First-principles data

Formula  Symmetry  Method  Result  experimental value
Na₂TlYI₆  R3, #146  r2SCAN+rVV10  E above hull 36 meV atom⁻¹; cohesive energy Ec 3.12 eV per atom; mass per unit volume 4.56 g cm⁻³; E_form (SOC) -1.322 eV per atom  -
W₂MoTe₄Se₂  P6̄m2, #187  r2SCAN+rVV10  E above hull 76 meV atom⁻¹; cohesive energy Ec 4.52 eV per atom; mass per unit volume 8.46 g cm⁻³; E_form (SOC) -0.248 eV per atom  -
Tl₂GeBrCl₃  I4mm, #107  r2SCAN+rVV10  E above hull 55 meV atom⁻¹; cohesive energy Ec 3.03 eV per atom; mass per unit volume 5.23 g cm⁻³; E_form (SOC) -0.949 eV per atom  -
SrCoO₃ (strontium cobaltate)  Pna2₁, #33  r2SCAN+U  E above hull 1 meV atom⁻¹; mass per unit volume 5.31 g cm⁻³  SrCoO3 (perovskite, Pm-3m): density = 5.605 g/cm³ (from unit-cell volume)